First-principles data

crystal & symmetry & theory & result \\
\hline
Ni3RhPt2 & P3m1, No. 156 & HSE06 hybrid DFT & volume of the unit cell 80.77 Å³; number of atoms in the cell 6 \\
NbAl2 & P6/mmm, No. 191 & PET-MAD-S 1.6 (machine-learned potential) & cell volume 48.19 Å³; number of atoms in the cell 3; volume per atom 16.06 Å³ \\
ZnHgSeTe & R3m, No. 160 & Stillinger-Weber (force field) & cell volume (hexagonal axes) 332.3 Å³; number of atoms in the cell 12 \\
KVTe3 & C2221, No. 20 & DFT (PBEsol) & unit-cell volume 588.8 Å³; number of formula units Z 4 \\